Calculated properties

formula, space group, functional, absorption of a small sphere in water (400 to 700 nm) [μm²/μm³], absorption of a small sphere in water (700 to 1350 nm) [μm²/μm³]
Hf-Ti-Nb compound Hf4Ti3Nb, Pmm2, r²SCAN, 13, 3.6
Zr-Nb-Mo compound ZrNb2Mo, P4/mmm, r²SCAN, 11, 4.0
Cu3Ag, P21/m, r²SCAN, 28, 1.3
Ru-Pt compound Ru5Pt4, I4/mmm, r²SCAN, 6.8, 1.6
AgInGaBi, F-43m, r²SCAN, 5.3, 1.6
La-Sc-Cu compound LaSc2Cu6, P6/mmm, r²SCAN, 24, 3.9
Rh-Au-Zn compound RhAu2Zn2, Cmmm, r²SCAN, 22, 4.2
magnesium zirconium phosphide (MgZr5P6), C2/m, r²SCAN, 15, 11